Calculated properties

intermetallic Co2Ru2NiAg (No. 38); PBEsol; cell volume 148.8 Å³; number of formula units Z 2
calcium copper germanide Ca3CuGe3 (No. 12); r2SCAN; unit-cell volume 621.3 Å³; number of atoms in the cell 28; volume per atom 22.19 Å³
CsKPd (Pnma); PBE; cell volume V 496.9 Å³; number of formula units Z 4
hafnium iron arsenide HfFe4As4 (No. 164); r2SCAN+rVV10; unit cell volume (Z = 1) 146.9 Å³
K2NiF4-type rubidium tetrafluorozincate; r2SCAN; cell volume V 233.6 Å³; number of formula units Z 2
intermetallic Fe2CoMn (No. 123); PBE; unit-cell volume 45.36 Å³; number of formula units Z 1
half-Heusler ZrPdGe; vdW-DF2; unit cell volume 254.8 Å³; number of atoms in the cell 12
Ga4NP2As (Cm); BEEF-vdW; unit cell volume (Z = 2) 306.0 Å³
lithium nitride (Li3N) (No. 221); r2SCAN+rVV10; unit-cell volume 57.36 Å³; number of atoms in the cell 4
K2GeBr6 (I4/m); PBEsol; cell volume (18 atoms) 541.8 Å³; volume per atom 30.10 Å³
cesium lithium indium oxide Cs2Li3InO4 (No. 72); r2SCAN; unit cell volume 642.8 Å³; number of formula units Z 4
diantimony tetroxide (SbO2) (No. 33); LAK; unit cell volume 323.0 Å³; number of atoms in the cell 24
In3Ga2AsSb4 (No. 8); LDA; unit-cell volume 600.2 Å³; number of formula units Z 2
Cu3VS3Se (R3m); HSEsol; volume of the conventional unit cell (hexagonal axes) 476.1 Å³; number of formula units Z 3
Mo2S3Se (No. 156); GFN1-xTB (tight binding) (remark: doubtful: it relaxed to a cell whose proportions differ from the given one's by over 8%); unit cell volume 110.7 Å³; number of formula units Z 1
barium iridium gallium germanide BaIr2Ga4Ge (No. 140); r2SCAN; unit cell volume 717.1 Å³; number of formula units Z 4